When Rb2KVF6 in Fm-3m is calculated with PET-OMat-S (machine-learned potential), the conventional cell volume is 743.3 Å³ and the number of atoms in the cell is 40.
We ran HSE on FeS in P63/mmc and found that its unit cell volume (Z = 2) is 52.37 Å³.
When SnPb2STe2 in P-3m1 is calculated with PET-OMat-S (machine-learned potential), the volume of the conventional unit cell (Z = 1) is 190.1 Å³ and the volume per atom is 31.69 Å³.
When InAlAsSb in Pm is calculated with GGA-PBE, the unit cell volume (8 atoms) is 237.8 Å³.